Formula; Symmetry; Case; Functional; Remark; Result
C5H5FIN; P21/m, #11; P = 1.5 GPa; r²SCAN+D3(BJ); doubtful; electron effective mass 1.49 m_e
WC-type NbN; P-6m2, #187; isolated Pt solute atom; r2SCAN; "it replaces Nb; with a chemical potential of -1.63 eV for the replaced atom"; heat of solution from its element 3.29 eV
CaV2O6; C2/m, #12; -; rev-vdW-DF2; -; volume 14.0 Å³/atom
LaCrO4(OH); P21/c, #14; -; r2SCAN; -; "mean on site force constant (La) 165 N/m; mean on site force constant (Cr) 1009 N/m; mean on site force constant (O) 279 N/m; mean on site force constant (H) 277 N/m"
Ag2CrGaF8; Cmmm, #65; (010) facet, slab thickness = 7.6 Å; PBEsol; -; calculated band gap 1.38 eV
Ti2VPd8; C2/m, #12; -; r2SCAN; -; "mean Bader basin volume (Ti) 9.4 Å³; mean Bader basin volume (V) 10.6 Å³; mean Bader basin volume (Pd) 16.9 Å³"
RhPtZnCd; Pmmm; -; PBEsol; -; "lowest optical phonon at the zone centre (negative if imaginary) 63.82 cm⁻¹; electron-phonon coupling constant λ 0.118; electrons' mean free path at 300 K 31.98 nm"
V2Co4Ni3; C2/m, #12; -; r2SCAN; -; site moments (V) -0.89 μB
Mo3Ga on N-terminated diamond(110); -; -; r2SCAN; -; interface energy 6.22 J/m²
C12H6Cl2N4O5; P-1; -; r²SCAN+rVV10; -; "mean Bader charge (C) 0.15 e; mean Bader charge (H) 0.13 e; mean Bader charge (O) -0.48 e; mean Bader charge (N) 0.07 e; mean Bader charge (Cl) -0.20 e"
SbSCl9; C2/m, #12; -; r²SCAN+rVV10; -; distance to the next valence band 0.00 eV
Ti3InN(110) [Pm-3m] on top of Ir3Ge7(110) [Im-3m]; -; -; r²SCAN+rVV10; -; "work of separation 3.91 J/m²; shortest distance across 2.52 Å; contact potential -1.31 eV"
RbInTe; Cmcm, #63; -; r2SCAN; -; formation energy -0.84 eV/atom
Si2N2O; Cmc21; vacancy of O next to a vacancy of O; r2SCAN; -; "transition level above valence band (+2/0) 0.61 eV; transition level above valence band (0/-1) 4.48 eV; transition level above valence band (-1/-2) 5.24 eV"
BaSr2VF8; P2/m; -; r²SCAN+U; -; "Neel temperature 0.50 K; mean field temperature 2.6 K; Curie Weiss temperature -2.6 K; magnon bandwidth 0.45 meV; fastest magnon speed 0.29 km/s; slowest magnon speed 0.04 km/s"
Sr3CrN4; Pbca; -; r2SCAN; -; "shear modulus 36.1 GPa; Young's modulus 92.8 GPa; Poisson ratio 0.29; density 4.51 g/cm³; hydrostatic bulk modulus 70.8 GPa; universal anisotropy index 0.60"
Li4ThSe4; C2/m, #12; -; r2SCAN; -; formation energy -1.60 eV/atom
P4/mmm MnIr(110) on Pm-3m SrMg(100); -; -; r²SCAN+rVV10; -; "work of separation 2.86 J/m²; shortest distance across 2.56 Å; contact potential 1.48 eV"
Mg2Zn3SeS4; Cm; -; r²SCAN+rVV10; -; "density 3.54 g/cm³; energy above competing phases 34 meV/atom; cohesive energy 3.57 eV/atom"
monolayer InSe on Cu(110); -; -; r²SCAN+rVV10; -; "unrelaxed work of separation 0.928 J/m²; spacing 2.306 Å; work function of the contact 4.479 eV"
TiTaC2; R-3m, #166; (10-14) facet; r2SCAN; -; surface energy 1.70 J/m2
NiRu3Cu8; P-3m1, #164; -; PBEsol+SOC; -; density of states within about 0.4 eV of the Fermi level 0.749 states/eV per atom
SnO(SeO3); Ima2, #46; -; r2SCAN; -; "gap slope with pressure 73.3 meV/GPa; calculated gap slope with log volume -4.07 eV; calculated least direct gap slope with log volume -3.00 eV; hydrostatic bulk modulus 55.5 GPa"
Ca3Al2O6; I4/mmm; holes; HSE06 with spin–orbit coupling; -; "Seebeck coefficient at 600 K (doping 1e+18 per cm³) 615 μV/K; Seebeck coefficient at 600 K (doping 1e+19 per cm³) 417 μV/K; Seebeck coefficient at 600 K (doping 1e+20 per cm³) 221 μV/K; Seebeck coefficient at 600 K (doping 1e+21 per cm³) 79 μV/K"